At the r2SCAN level, tetragonal YHfAs (I4/mmm) shows a cell volume V of 262.4 Å³ and a number of atoms in the cell of 12.

At the PBEsol level, orthorhombic HfTaZr$_2$Si$_4$ (Pmmm) shows a cell volume V of 135.1 Å³ and a number of formula units Z of 1.

At the r2SCAN level, layered perovskite Sr$_2$MoO$_4$ shows a cell volume V (14 atoms) of 198.4 Å³.

At the PBEsol level, tetragonal K$_3$W$_2$OBr$_{10}$ (I4/mmm) shows a cell volume V of 962.0 Å³ and a number of atoms in the cell of 32.

At the HSE06 level, orthorhombic CaPtP (Pmc2$_1$) shows a cell volume V (Z = 4) of 236.7 Å³.

According to MACE-MPA-0 (machine-learned potential), SrOs2O6 (P63/mcm) has a cell volume V of 267.3 Å³ and a number of formula units Z of 2.

According to r2SCAN, monoclinic KNaV$_2$O$_6$ (C2) has a cell volume V of 620.8 Å³ and a number of formula units Z of 4.

At the r2SCAN+U level, triclinic Mn$_5$Cr(PO$_4$)$_6$ (P1) shows a cell volume V of 428.4 Å³, a number of atoms in the cell of 36 and a volume per atom of 11.90 Å³.

According to r2SCAN, trigonal Ni$_6$Cu$_3$GaSi$_2$ (P$\bar{3}$m1) has a cell volume V of 262.8 Å³, a number of formula units Z of 2 and a volume per atom of 10.95 Å³.

At the r2SCAN+rVV10 level, orthorhombic SnPtO$_4$ (Cmmm) shows a cell volume V (Z = 2) of 137.0 Å³.

According to r2SCAN+rVV10, PtGaSi (F-43m) has a cell volume V (Z = 4) of 198.2 Å³ and a volume per atom of 16.52 Å³.

At the LDA level, normal spinel magnesium indium oxide shows a cell volume V of 709.4 Å³ and a number of formula units Z of 8.

At the GFN1-xTB (tight binding) level, rhombohedral Sn$_3$Si (R3m) shows a cell volume V (hexagonal axes) of 368.0 Å³ and a number of formula units Z of 3.

According to PBEsol, orthorhombic titanium diselenide (Pbcn) has a cell volume V of 251.3 Å³, a number of formula units Z of 4 and a volume per atom of 20.95 Å³.

According to PBEsol, tetragonal Pb$_2$ZrSnO$_6$ (P4/mmm) has a cell volume V (10 atoms) of 138.8 Å³.

According to r2SCANh, Sc2Se3 (C2/m) has a cell volume V of 485.7 Å³ and a number of formula units Z of 4.

According to r2SCAN, ilmenite AgSbO3 (R-3) has a cell volume V (hexagonal axes, 30 atoms) of 415.2 Å³ and a volume per atom of 13.84 Å³.

At the r2SCAN level, LaCoO3 (R-3c) shows a cell volume V (hexagonal axes, Z = 6) of 330.3 Å³ and a volume per atom of 11.01 Å³.

At the PET-OMAD-S (machine-learned potential) level, trigonal Ga$_3$P$_2$As (P3m1) shows a cell volume V of 125.7 Å³, a number of formula units Z of 1 and a volume per atom of 20.94 Å³.

At the r2SCAN level, monoclinic Pd$_8$Ga$_2$B (C2/m) shows a cell volume V (Z = 2) of 312.2 Å³.

At the r2SCAN level, Ga2AlAs3 (P3m1) shows a cell volume V (Z = 2) of 273.6 Å³.

At the MACE-MPA-0+D3(BJ) (machine-learned potential) level, Zr2SnGeSi2N8 (Pm) shows a cell volume V of 189.8 Å³, a number of formula units Z of 1 and a volume per atom of 13.55 Å³.

According to PBEsol, GeSiO4 (C2221) has a cell volume V of 347.2 Å³ and a number of formula units Z of 4.

According to r2SCAN, orthorhombic Sc$_3$IrO (Cmcm) has a cell volume V (Z = 4) of 322.2 Å³ and a volume per atom of 16.11 Å³.